First-principles data

[r²SCAN] Y2FeCoSi4 (Amm2, orthorhombic): unit cell volume (Z = 2) = 262.9 Å³, volume per atom = 16.43 Å³
[r2SCAN+D3(BJ)] HfZr3Cl8 (R3m, rhombohedral): unit cell volume (hexagonal axes) = 765.0 Å³, number of formula units Z = 3
[SevenNet-0 (machine-learned potential)] ordered Ga0.8Al0.2As (Imm2, orthorhombic): unit cell volume (20 atoms) = 474.7 Å³
[HSE06] Mg2Zr2Zn (I4/mmm, tetragonal): unit cell volume (10 atoms) = 206.7 Å³
[r²SCAN] BaNi2Sn2 (C2/m, monoclinic): unit cell volume = 233.8 Å³, number of atoms in the cell = 10, volume per atom = 23.38 Å³
[r²SCAN] hcp gold: unit cell volume = 35.13 Å³, number of atoms in the cell = 2
[r2SCAN+SOC] CaY2Au2AgIn3 (Imm2, orthorhombic): unit cell volume = 825.9 Å³, number of atoms in the cell = 36
[r2SCAN+rVV10] K3TaSe4 (I-43m): unit cell volume = 501.4 Å³, number of formula units Z = 2, volume per atom = 31.34 Å³
[MACE-MPA-0 (machine-learned potential)] CsPbSb (P6_3mc, hexagonal): unit cell volume (Z = 2) = 268.1 Å³, volume per atom = 44.69 Å³
[PBE] ScLuIn2O6 (P-3m1): unit cell volume = 136.6 Å³, number of atoms in the cell = 10
[r²SCAN] Ba2SrMoO6 (Fm-3m, cubic): unit cell volume (40 atoms) = 635.2 Å³
[vdW-DF3-opt2] Ta2Pt3 (I4/mmm): unit cell volume (10 atoms) = 159.7 Å³, volume per atom = 15.97 Å³
[r²SCAN] V12RhGe3 (Pmmm, orthorhombic): unit cell volume = 212.5 Å³, number of formula units Z = 1
[PBE+U] Mn2InCrO5 (P63/mmc): unit cell volume (18 atoms) = 236.0 Å³
[MACE-MPA-0 (machine-learned potential)] ordered Mg0.75Cd0.25CuO2 (Pm, monoclinic): unit cell volume = 200.5 Å³, number of atoms in the cell = 16
[r²SCAN] Pb3Be3S2Se4 (P4mm): unit cell volume (Z = 1) = 281.9 Å³, volume per atom = 23.49 Å³
[HSE06] CdHfO3 (cadmium hafnate) (Cmcm, orthorhombic): unit cell volume (20 atoms) = 246.0 Å³
[r²SCAN] LiIn2Bi (P4/mmm): unit cell volume = 100.6 Å³, number of formula units Z = 1
[LDA] In2AlSb3 (I-4m2): unit cell volume = 379.8 Å³, number of atoms in the cell = 12
[r²SCAN] layered perovskite RbLaNb2O7 (Imma, orthorhombic): unit cell volume (Z = 4) = 671.9 Å³
[PET-OMat-S (machine-learned potential)] MoAl12 (Im-3): unit cell volume (Z = 2) = 437.8 Å³
[PBE] LaGd3O6 (Pm): unit cell volume (Z = 1) = 150.1 Å³
[r2SCAN+rVV10] BaH3BO4 (R3, rhombohedral): unit cell volume (hexagonal axes) = 276.8 Å³, number of atoms in the cell = 27
[HISS] Ti2MnPt2CoAl2 (P-4m2, tetragonal) (remark: doubtful): unit cell volume = 109.6 Å³, number of atoms in the cell = 8, volume per atom = 13.70 Å³